DFT-r2SCAN predicts that Ca2Au5Ga4 [Fmmm, orthorhombic] has a unscreened plasma energy of free electrons of 4.49 eV, a least unscreened plasma energy over polarisations of 3.86 eV, a lowest plasmon of 12.01 eV, a plasmonic quality −ε1/ε2 at 633 nm of 0.93, a sunlight absorbed by an opaque piece of 31 % and a daylight through a 10 nm film of 34 %.
DFT-r2SCAN predicts that Sr2MgSn6 [P-3m1, trigonal] has a unscreened plasma energy of free electrons of 4.96 eV, a least unscreened plasma energy over polarisations of 3.29 eV, a lowest plasmon of 12.18 eV, a plasmonic quality −ε1/ε2 at 633 nm of 0.20, a sunlight absorbed by an opaque piece of 36 % and a daylight through a 10 nm film of 21 %.
r2SCAN+rVV10 predicts that AuTaTe5 [Cmcm, orthorhombic] has a unscreened plasma energy of free electrons of 3.80 eV, a least unscreened plasma energy over polarisations of 0.98 eV, a lowest plasmon of 17.22 eV, a plasmonic quality −ε1/ε2 at 633 nm of 0.00, a sunlight absorbed by an opaque piece of 50 % and a daylight through a 10 nm film of 38 %.
DFT-r2SCAN gives Li3Au3Zn2 [Immm, orthorhombic] a unscreened plasma energy of free electrons of 6.78 eV, a least unscreened plasma energy over polarisations of 6.23 eV, a lowest plasmon of 8.00 eV, a plasmonic quality −ε1/ε2 at 633 nm of 1.3, a sunlight absorbed by an opaque piece of 21 % and a daylight through a 10 nm film of 29 %.
DFT-r2SCAN predicts that TiAu9 [C2/m, monoclinic] has a unscreened plasma energy of free electrons of 3.81 eV, a least unscreened plasma energy over polarisations of 3.33 eV, a plasmonic quality −ε1/ε2 at 633 nm of 0.50, a sunlight absorbed by an opaque piece of 34 %, a daylight through a 10 nm film of 18 % and a width of hyperbolic range of 0.00 eV.
DFT-r2SCAN gives LaY3Cu4 [P4/mmm, tetragonal] a unscreened plasma energy of free electrons of 4.75 eV, a lowest plasmon of 11.95 eV, a plasmonic quality −ε1/ε2 at 633 nm of 0.33, a sunlight absorbed by an opaque piece of 40 %, a daylight through a 10 nm film of 44 % and a width of hyperbolic range of 0.00 eV.
DFT-r2SCAN gives Ca2PtGe [P21/m] a unscreened plasma energy of free electrons of 2.53 eV, a least unscreened plasma energy over polarisations of 1.05 eV, a lowest plasmon of 11.76 eV, a plasmonic quality −ε1/ε2 at 633 nm of 0.10, a sunlight absorbed by an opaque piece of 52 % and a daylight through a 10 nm film of 45 %.
DFT-r2SCAN gives Ba2Zn3In4Al [P-4m2, tetragonal] a unscreened plasma energy of free electrons of 4.74 eV, a least unscreened plasma energy over polarisations of 3.36 eV, a lowest plasmon of 10.74 eV, a plasmonic quality −ε1/ε2 at 633 nm of 0.13, a sunlight absorbed by an opaque piece of 40 % and a daylight through a 10 nm film of 23 %.